[r²SCAN+U] Sr2MoO4 (space group Pbca), (001) surface, ending in half a plane of O over O, Sr2Mo, O, 2 O and O: direction-averaged surface stress (tensile positive) = 0.3 N/m